{"formula": "Pt2Mo-type MoNi2", "case": "(001) plane strained biaxially by -4.5%, remaining dimensions unchanged", "xc": "HSE06", "lowest optical phonon at the zone centre (negative if imaginary) [cm⁻¹]": 192.4}
{"formula": "RbCuHfSe2S", "sg": "Cmcm", "case": "at 300 K", "xc": "r2SCAN", "lattice thermal conductivity [W/(m K)]": 2.1, "isotopically pure lattice thermal conductivity [W/(m K)]": 2.1, "lattice thermal conductivity in 100 nm grains [W/(m K)]": 1.7, "lattice thermal diffusivity [mm²/s]": 1.3, "isochoric heat capacity [MJ/(m³ K)]": 1.64, "heat capacity weighted anharmonic linewidth percent of frequency": 3.7}
{"formula": "CaYCuS3", "sg": "Cmcm", "xc": "r2SCAN", "electron Frohlich coupling": 1.75, "electron polaron binding [meV]": 64, "electron polaron mass [m_e]": 1.1, "hole Frohlich coupling": 2.03, "hole polaron binding [meV]": 75, "hole polaron mass [m_e]": 1.7}
{"formula": "Ca2Hf2Al6C7", "sg": "P-3m1", "xc": "r2SCAN", "formation energy [eV/atom]": -0.4}